1. RbAgSeO$_{4}$ (P6$_{3}$): DFT (r2SCAN) nearest-neighbour bond length d(Se–O) 1.64 Å, nearest-neighbour bond length d(Ag–O) 2.30 Å, nearest-neighbour bond length d(Rb–O) 2.95 Å
2. Sr2MgAg4Ge3 (P-4m2): DFT (r2SCAN) nearest-neighbour bond length d(Ag–Ge) 2.57 Å, nearest-neighbour bond length d(Mg–Ag) 2.71 Å, nearest-neighbour bond length d(Sr–Ge) 3.35 Å
3. intermetallic ZrCoRuSn (F$\bar{4}$3m): DFT (r2SCAN) nearest-neighbour bond length d(Co–Sn) 2.76 Å, nearest-neighbour bond length d(Zr–Co) 2.76 Å, nearest-neighbour bond length d(Zr–Ru) 2.76 Å
4. CaZrSe3 (P63/mmc): r2SCAN+rVV10 nearest-neighbour bond length d(Zr–Se) 2.66 Å, nearest-neighbour bond length d(Ca–Se) 3.48 Å
5. Ca8CuSn2 (C2/m): DFT (r2SCAN) nearest-neighbour bond length d(Ca–Cu) 3.04 Å, nearest-neighbour bond length d(Ca–Sn) 3.20 Å
6. ordered Mg$_{0.25}$Zn$_{0.75}$ (P6$_{3}$/mmc): DFT (r2SCAN) shortest Zn–Zn distance 2.58 Å, nearest-neighbour bond length d(Mg–Zn) 2.73 Å
7. Cm$_{2}$SeS (R$\bar{3}$m): DFT (r2SCAN) d$_{NN}$(Cm–S) 2.79 Å, d$_{NN}$(Cm–Se) 2.96 Å
8. Mg2IrPt9 (P4/mmm): DFT (r2SCAN) nearest-neighbour bond length d(Mg–Pt) 2.76 Å, nearest-neighbour bond length d(Ir–Pt) 2.77 Å, shortest Pt–Pt distance 2.77 Å
9. strontium manganese oxide Sr$_{7}$Mn$_{4}$O$_{15}$ (P2$_{1}$/c): r2SCAN+U nearest-neighbour bond length d(Mn–O) 1.82 Å, nearest-neighbour bond length d(Sr–O) 2.41 Å
10. UGeO$_{4}$ (I4$_{1}$/amd): r2SCAN+U nearest-neighbour bond length d(Ge–O) 1.76 Å, nearest-neighbour bond length d(U–O) 2.28 Å
11. Sr5Zn2Ga (I4/mcm): DFT (r2SCAN) shortest Zn–Zn distance 2.41 Å, nearest-neighbour bond length d(Sr–Zn) 3.34 Å, nearest-neighbour bond length d(Sr–Ga) 3.45 Å
12. manganese hafnium selenide Mn$_{2}$HfSe$_{6}$ (C2/m): r2SCAN+rVV10 nearest-neighbour bond length d(Mn–Se) 2.46 Å, nearest-neighbour bond length d(Hf–Se) 2.65 Å
13. magnesium manganese chromium selenide MgMnCr$_{4}$Se$_{8}$ (F$\bar{4}$3m): DFT (r2SCAN) nearest-neighbour bond length d(Mn–Se) 2.52 Å, nearest-neighbour bond length d(Mg–Se) 2.54 Å, nearest-neighbour bond length d(Cr–Se) 2.55 Å
14. triiron boride (Fe$_{3}$B) (Cmcm): DFT (r2SCAN) nearest-neighbour bond length d(Fe–B) 2.10 Å
15. FrAmNb2O7 (Pmc21): DFT (r2SCAN) nearest-neighbour bond length d(Nb–O) 1.76 Å, nearest-neighbour bond length d(Am–O) 2.32 Å, nearest-neighbour bond length d(Fr–O) 3.06 Å
16. β-boron trioxide: DFT (r2SCAN) nearest-neighbour bond length d(B–O) 1.38 Å
17. La2AgAl6Si4 (R-3m): DFT (r2SCAN) nearest-neighbour bond length d(Al–Si) 2.52 Å, nearest-neighbour bond length d(Ag–Al) 2.57 Å, nearest-neighbour bond length d(La–Si) 3.10 Å
18. intermetallic CaY$_{2}$Mg$_{2}$ (Cmcm): DFT (r2SCAN) nearest-neighbour bond length d(Y–Mg) 3.30 Å, nearest-neighbour bond length d(Ca–Mg) 3.38 Å
19. sodium lead hafnium sulfide Na$_{2}$Pb$_{3}$HfS$_{6}$ (C2/m): DFT (r2SCAN) nearest-neighbour bond length d(Hf–S) 2.56 Å, nearest-neighbour bond length d(Pb–S) 2.84 Å, nearest-neighbour bond length d(Na–S) 2.86 Å
20. zirconium nitride iodide (ZrNI) (R$\bar{3}$m): r2SCAN+rVV10 nearest-neighbour bond length d(Zr–N) 2.14 Å, nearest-neighbour bond length d(Zr–I) 3.08 Å
21. calcium cerium thorium arsenide Ca$_{4}$CeTh$_{3}$As$_{8}$ (R$\bar{3}$m): r2SCAN+rVV10 nearest-neighbour bond length d(Ce–As) 2.94 Å, nearest-neighbour bond length d(Th–As) 2.97 Å, nearest-neighbour bond length d(Ca–As) 3.03 Å
22. silver palladium iridium fluoride Ag$_{2}$PdIrF$_{8}$ (P$\bar{1}$): DFT (r2SCAN) nearest-neighbour bond length d(Ir–F) 1.93 Å, nearest-neighbour bond length d(Pd–F) 1.96 Å, nearest-neighbour bond length d(Ag–F) 2.32 Å
23. Pb5(PO4)3F (P63/m): DFT (r2SCAN) nearest-neighbour bond length d(P–O) 1.54 Å, nearest-neighbour bond length d(Pb–F) 2.46 Å, nearest-neighbour bond length d(Pb–O) 2.47 Å
24. KNaVO3 (C2/c): r2SCAN+U nearest-neighbour bond length d(V–O) 1.71 Å, nearest-neighbour bond length d(Na–O) 2.29 Å, nearest-neighbour bond length d(K–O) 2.75 Å